| compound | space group | system | functional | formation energy with Fermi level in mid gap [eV] |
|---|---|---|---|---|
| LiNbO2 | P63/mmc | Cl on O's site, in the growth that favours it most | r²SCAN with HSE06 band edges | 3.55 |
| Br3Li6N | Ibca, No. 73 | magnesium replacing lithium (Mg_{Li}), Wyckoff site 16f, x = 0.18, y = 0.14, z = 0.69, optimal growth conditions for forming this defect | r²SCAN with HSE06 band edges | 0.83 |